Q: What does r2SCAN give for RbFeScS3 (Cmcm)?
A: The E above hull is 20 meV atom⁻¹, the cohesive energy of the solid is 4.58 eV per atom and the theoretical density is 3.32 g/cm³.

Task: estimate the r2SCAN+U result for magnesium manganite (MgMn$_{2}$O$_{4}$) (Imma, no. 74).
Answer: E above hull 28 meV atom⁻¹ and theoretical density 4.42 g/cm³

Task: estimate the r2SCAN+rVV10 result for AsNSr$_{3}$ (Pm$\bar{3}$m, no. 221).
Answer: E above hull 27 meV atom⁻¹, cohesive energy of the solid 3.85 eV per atom and theoretical density 4.49 g/cm³

Q: What does r2SCAN+rVV10 give for AgBSe$_{2}$ (P$\bar{1}$, no. 2)?
A: The E above hull is 126 meV atom⁻¹, the cohesive energy of the solid is 3.76 eV per atom and the theoretical density is 4.98 g/cm³.

Task: estimate the r2SCAN result for potassium platinum oxide (KPtO$_{2}$) (Cmcm, no. 63).
Answer: E above hull 31 meV atom⁻¹, cohesive energy of the solid 4.11 eV per atom, theoretical density 5.72 g/cm³ and spin-orbit-corrected formation energy per atom -1.069 eV per atom

Q: What does r2SCAN+rVV10 give for HfNCl (R-3m)?
A: The E above hull is 0.0 meV atom⁻¹, the cohesive energy of the solid is 6.46 eV per atom, the theoretical density is 7.46 g/cm³ and the spin-orbit-corrected formation energy per atom is -2.194 eV per atom.

Q: What does r2SCAN+rVV10 give for InPaI6 (C2/m)?
A: The E above hull is 22 meV atom⁻¹, the cohesive energy of the solid is 3.18 eV per atom, the theoretical density is 5.09 g/cm³ and the spin-orbit-corrected formation energy per atom is -0.909 eV per atom.

Q: What does r2SCAN give for KGdP4O12 (P21)?
A: The E above hull is 0.0 meV atom⁻¹, the cohesive energy of the solid is 5.57 eV per atom and the theoretical density is 3.53 g/cm³.

Task: estimate the r2SCAN result for CaK$_{2}$O$_{6}$Te$_{2}$ (R$\bar{3}$m, no. 166).
Answer: E above hull 32 meV atom⁻¹, cohesive energy of the solid 4.14 eV per atom, theoretical density 3.85 g/cm³ and spin-orbit-corrected formation energy per atom -1.822 eV per atom

Q: What does r2SCAN give for copper thorium sulfide (Cu$_{2}$Th$_{3}$S$_{7}$) (P6$_{3}$, no. 173)?
A: The E above hull is 0.0 meV atom⁻¹, the cohesive energy of the solid is 5.68 eV per atom, the theoretical density is 6.90 g/cm³ and the spin-orbit-corrected formation energy per atom is -1.817 eV per atom.

Q: What does r2SCAN+U give for sodium aluminum chromium oxide (Na$_{4}$AlCr$_{3}$O$_{8}$) (R$\bar{3}$m, no. 166)?
A: The E above hull is 10 meV atom⁻¹ and the theoretical density is 4.19 g/cm³.

Task: estimate the r2SCAN result for Bi$_{2}$IO$_{4}$Sm (P4/mmm, no. 123) (remark: 4f levels left out).
Answer: E above hull 0.0 meV atom⁻¹, theoretical density 8.31 g/cm³ and spin-orbit-corrected formation energy per atom -1.974 eV per atom